Formula, Functional, Calculated band gap [eV]
triclinic MoO₃·H₂O, HSE06, 4.69